Computed values

Ca2ScWS3O3 (P1) by PET-OMAD-S (machine-learned potential) => unit cell volume (Z = 1) 167.4 Å³